Calculated properties

Calculations on a neutral vacant rubidium site (Vac<sub>Rb</sub>) in hexagonal Mo<sub>3</sub>RbTe<sub>3</sub> (space group P6<sub>3</sub>/m, #176) (rubidium-rich environment) with r2SCAN+rVV10 yield a unrelaxed formation energy of 2.24 eV and a change of net moment of 0.0 μB.

Calculations on a neutral vacant silver site (Vac<sub>Ag</sub>) in orthorhombic AgBaO<sub>9</sub>P<sub>3</sub> (space group P2<sub>1</sub>2<sub>1</sub>2<sub>1</sub>, #19) (silver-rich environment) with r²SCAN yield a unrelaxed formation energy of 1.42 eV.

Calculations on a neutral vacant oxygen site (Vac<sub>O</sub>) in PX-phase lead(II) titanate (Wyckoff position 8h (0.21, 0.33, 0), in the O-rich limit) with r²SCAN yield a unrelaxed formation energy of 5.10 eV and a change of net moment of 0.0 μB.

Calculations on a neutral vacant indium site (Vac<sub>In</sub>) in tetragonal B<sub>2</sub>In<sub>2</sub>Ir<sub>5</sub>Zn (space group P4/mbm, #127) (indium-rich environment) with r²SCAN yield a unrelaxed formation energy of 0.95 eV and a change of net moment of 0.0 μB.

Calculations on a neutral vacant nitrogen site (Vac<sub>N</sub>) in γ-trisilicon tetranitride (nitrogen-rich environment) with r²SCAN yield a unrelaxed formation energy of 5.91 eV and a change of net moment of 1 μB.

With r2SCAN+rVV10, we obtain for a neutral vacant selenium site (Vac<sub>Se</sub>) in rhombohedral Bi<sub>8</sub>Se<sub>9</sub> (space group R-3m, #166) (Se-rich growth conditions, 6c site at fractional coordinates (0, 0, 0.06)) a unrelaxed formation energy of 2.16 eV and a change of net moment of 0.0 μB.

With r²SCAN, we obtain for a neutral vacant barium site (Vac<sub>Ba</sub>) in orthorhombic Ba<sub>2</sub>CaO<sub>6</sub>Pd<sub>3</sub> (space group Fmmm, #69) (8f position, fractional coordinates 0.25, 0.25, 0.25, barium-rich environment) a unrelaxed formation energy of 8.08 eV and a change of net moment of 2 μB.

With r2SCAN+rVV10, we obtain for a neutral vacant sulfur site (Vac<sub>S</sub>) in monoclinic S<sub>3</sub>SeW<sub>2</sub> (space group Pm, #6) (Wyck. 1b, frac. coords. 0.33 0.5 0.24, S-rich environment) a unrelaxed formation energy of 3.51 eV and a change of net moment of 0.0 μB.

With r2SCAN+rVV10, we obtain for a neutral vacant nitrogen site (Vac<sub>N</sub>) in monoclinic C<sub>4</sub>H<sub>20</sub>MnN<sub>4</sub>Te<sub>2</sub> (space group C2/c, #15) (8f position, fractional coordinates 0.11, 0.24, 0.05, nitrogen-rich environment) a unrelaxed formation energy of 6.46 eV and a change of net moment of 1 μB.

Calculations on a neutral Ba vacancy in BaSn2 (space group P-3m1) (Ba-rich) with r²SCAN yield a unrelaxed formation energy of 2.94 eV and a change of net moment of 0.0 μB.

With r²SCAN, we obtain for a neutral vacant indium site (Vac<sub>In</sub>) in cubic Cu<sub>4</sub>InY (space group F-43m, #216) (indium-rich environment) a unrelaxed formation energy of 2.77 eV.

With r²SCAN, we obtain for a neutral vacant oxygen site (Vac<sub>O</sub>) in C-type dipraseodymium trioxide (oxygen-rich environment) a unrelaxed formation energy of 6.72 eV and a change of net moment without 4f moments of 0.0 μB.

With r²SCAN, we obtain for a neutral vacant indium site (Vac<sub>In</sub>) in hexagonal GaInO<sub>7</sub>Zn<sub>4</sub> (space group P6<sub>3</sub>/mmc, #194) (indium-rich environment) a unrelaxed formation energy of 10.19 eV and a change of net moment of 3 μB.

With r²SCAN, we obtain for a neutral vacant copper site (Va<sub>Cu</sub>) in cubic CuO<sub>3</sub>V (space group Im-3, #204) (2a site (0, 0, 0), Cu-rich conditions) (remark: Another defect let the crystal relax to a form that is 4 meV per atom lower, so the crystal may be unstable, though in a metal so small a gain may come from the sampling of k-points) a unrelaxed formation energy of -0.39 eV and a change of net moment of 1 μB.

With r²SCAN, we obtain for a neutral vacant iridium site (Vac<sub>Ir</sub>) in hexagonal Ir<sub>3</sub>O<sub>12</sub>Sr<sub>5</sub> (space group P-62m, #189) (iridium-rich environment) a unrelaxed formation energy of 8.27 eV.

Calculations on a neutral Nb vacancy in Nb2CrB2 (space group P4/mbm) (Nb-rich) with r²SCAN yield a unrelaxed formation energy of 5.63 eV.

Calculations on a neutral vacant lanthanum site (Vac<sub>La</sub>) in monoclinic CCu<sub>2</sub>La<sub>6</sub> (space group P2<sub>1</sub>/c, #14) (Wyckoff 4e, x = 0.12, y = 0.2, z = 0.44, lanthanum-rich growth conditions) with r²SCAN yield a unrelaxed formation energy of 2.42 eV.

Calculations on a neutral O vacancy in LaV3O9 (space group P21/m) (site 4f at 0.28 0.11 0.78, O-rich) with r²SCAN yield a unrelaxed formation energy of 4.23 eV and a change of net moment of 0.0 μB.

Calculations on a neutral vacant tantalum site (Vac<sub>Ta</sub>) in D03 Ta<sub>3</sub>W (space group Fm-3m, #225) (4a site (0, 0, 0), Ta-rich conditions) with r²SCAN yield a unrelaxed formation energy of 3.33 eV and a change of net moment of 0.0 μB.

With r²SCAN, we obtain for a neutral vacant barium site (Vac<sub>Ba</sub>) in tetragonal BaIn<sub>2</sub>La<sub>2</sub>O<sub>7</sub> (space group P4<sub>2</sub>/mnm, #136) (barium-rich environment) a unrelaxed formation energy of 10.09 eV and a change of net moment of 0.0 μB.

Calculations on a neutral vacant gallium site (Vac<sub>Ga</sub>) in tetragonal Ga<sub>3</sub>Mn (space group P4<sub>2</sub>/mnm, #136) (Ga-rich growth conditions, 4c site at fractional coordinates (0, 0.5, 0)) with r²SCAN yield a unrelaxed formation energy of 1.36 eV and a change of net moment of 1.7 μB.

With r2SCAN+U, we obtain for a neutral vacant lanthanum site (Vac<sub>La</sub>) in orthorhombic Ruddlesden–Popper La-4310 (space group Cmce, #64) (8f position, fractional coordinates 0, 0.2, 0.49, lanthanum-rich environment) a unrelaxed formation energy of 12.43 eV and a change of net moment of -3 μB.

Calculations on a neutral vacant boron site (Vac<sub>B</sub>) in monoclinic B<sub>2</sub>BaS<sub>4</sub> (space group Cc, #9) (4a site (0.31, 0.13, 0.59), B-rich conditions) with r²SCAN yield a unrelaxed formation energy of 4.74 eV and a change of net moment of 1 μB.

Calculations on a neutral vacant germanium site (Vac<sub>Ge</sub>) in monoclinic GeRbSe<sub>3</sub>Y (space group P2<sub>1</sub>/m, #11) (germanium-rich environment) with r2SCAN+rVV10 yield a unrelaxed formation energy of 2.48 eV and a change of net moment of 0.0 μB.

With r²SCAN, we obtain for a neutral Ca vacancy in Ca5Ir (space group Pnma) (site 8d at 0.19 0.57 0.86, Ca-rich) a unrelaxed formation energy of 1.44 eV and a change of net moment of 0.1 μB.

Calculations on a neutral vacant fluorine site (Vac<sub>F</sub>) in hexagonal BBaF<sub>2</sub>InO<sub>3</sub> (space group P6<sub>3</sub>/m, #176) (fluorine-rich environment) with r²SCAN yield a unrelaxed formation energy of 5.70 eV and a change of net moment of 1 μB.

Calculations on a neutral vacant sulfur site (Vac<sub>S</sub>) in orthorhombic CuInSSe (space group I2<sub>1</sub>2<sub>1</sub>2<sub>1</sub>, #24) (sulfur-rich environment) with r²SCAN yield a unrelaxed formation energy of 3.50 eV and a change of net moment of 0.0 μB.

With r²SCAN, we obtain for a neutral N vacancy in Zr3Zn3N (space group Fd-3m) (N-rich) a unrelaxed formation energy of 4.68 eV and a change of net moment of 0.0 μB.

Calculations on a neutral O vacancy in Sb2O3 (space group Pccn) (site 4c at 0.25 0.25 0.52, O-rich) with r²SCAN yield a unrelaxed formation energy of 4.20 eV and a change of net moment of 0.0 μB.

Calculations on a neutral O vacancy in Ca4Al2Si2O11 (space group C2) (site 4c at 0.17 0.95 0.52, O-rich) with r²SCAN yield a unrelaxed formation energy of 6.12 eV and a change of net moment of 0.0 μB.

With r²SCAN, we obtain for a neutral vacant boron site (Vac<sub>B</sub>) in dolomite-type B<sub>2</sub>CaO<sub>6</sub>Sn (boron-rich environment) a unrelaxed formation energy of 11.31 eV and a change of net moment of 1 μB.

With r²SCAN, we obtain for a neutral vacant phosphorus site (Vac<sub>P</sub>) in β-barium metaphosphate (4a site (0.04, 0.32, 0.65), P-rich conditions) a unrelaxed formation energy of 15.30 eV and a change of net moment of 1 μB.